Li2MgY3S6 (C2/m) ([001]–[010] shear strain: +1.5%) was studied in PBEsol, where its electronic DOS in a window of about ±0.4 eV centered on the Fermi energy equals 0.219 states/eV per atom, its energy difference ΔE with respect to the unstrained lattice equals 0.502 meV per atom and its tangential stress equals 0.555 GPa. Within r2SCAN, AlMn (P4/mmm) ((001) biaxial strain, ε = -1.2%) (remark: not the ground state) is found to have an electronic DOS in a window of about ±0.4 eV centered on the Fermi energy of 1.145 states/eV per atom and a maximum local spin moment of 2.566 μ_B. In experiments on unstrained AlMn (τ, P4/mmm), the ordered moment is 1.94 μB (for Mn). Within r2SCAN+SOC, Ir2Rh4Al3Ga3 (Pmmm) (1/1 superlattice) is found to have an electronic DOS in a window of about ±0.4 eV centered on the Fermi energy of 0.336 states/eV per atom. Within r2SCAN, Au on the Cu site (Au_Cu) in WPt6Cu (P4/mmm) (1 of 4 replaced) is found to have an electronic DOS in a window of about ±0.4 eV centered on the Fermi energy of 0.679 states/eV per atom. Within HSE12, a neutral C interstitial (C_i) in BaSn2Ge2 (I4/mmm) (25-atom supercell) (remark: doubtful) is found to have an electronic DOS in a window of about ±0.4 eV centered on the Fermi energy of 0.298 states/eV per atom. Within r2SCAN+D3(BJ), Sn4S5Se2Te (P3m1) is found to have an electronic DOS in a window of about ±0.4 eV centered on the Fermi energy of 0.139 states/eV per atom. Within r2SCAN, BaSrBi10 (C2/m) (+4.5% shear strain between [010] and [100]) (remark: doubtful: it relaxed to a cell whose proportions differ from the given one's by over 8%) is found to have an electronic DOS in a window of about ±0.4 eV centered on the Fermi energy of 0.425 states/eV per atom, an energy difference ΔE with respect to the unstrained lattice of 2.471 meV per atom and a tangential stress of 0.501 GPa. Within r2SCAN, CuMnFe4O8 (F-43m) is found to have an electronic DOS in a window of about ±0.4 eV centered on the Fermi energy of 0.451 states/eV per atom, a spin polarization around the Fermi energy of 62.29 % and a maximum local spin moment of 4.064 μ_B. Within PBEsol, a neutral Ca vacancy in Ca2Zn7Al (P-4m2) (30-atom cell) is found to have an electronic DOS in a window of about ±0.4 eV centered on the Fermi energy of 0.487 states/eV per atom. Within r2SCAN+SOC, In on the Sn site (In_Sn) in NiCuSn2 (P-3m1) (1 of 18 replaced) is found to have an electronic DOS in a window of about ±0.4 eV centered on the Fermi energy of 0.391 states/eV per atom. Within AM05, AgSO4 (P-1) is found to have an electronic DOS in a window of about ±0.4 eV centered on the Fermi energy of 0.319 states/eV per atom. VTi3S4Te4 (P3m1) was studied in HSE06, where its electronic DOS in a window of about ±0.4 eV centered on the Fermi energy equals 0.264 states/eV per atom, its spin polarization around the Fermi energy equals 5.18 % and its maximum local spin moment equals 1.879 μ_B. Sc6Sn2SiTe3 (C2/m) (at 1.5 GPa) was studied in HSE06, where its electronic DOS in a window of about ±0.4 eV centered on the Fermi energy equals 0.168 states/eV per atom. Within r2SCAN, Ba2Au3Ge (Pmm2) is found to have an electronic DOS in a window of about ±0.4 eV centered on the Fermi energy of 0.504 states/eV per atom. Within PBEsol, W on the Ta site (W_Ta) (site 2 of 2) in Ta4VMoC4 (P-1) (1 of 12 replaced) is found to have an electronic DOS in a window of about ±0.4 eV centered on the Fermi energy of 0.549 states/eV per atom. Co2Pt5Ir3Si5 (R3m) (on the lattice of Co2Pt5Ni3Si5) was studied in PBEsol, where its electronic DOS in a window of about ±0.4 eV centered on the Fermi energy equals 0.759 states/eV per atom.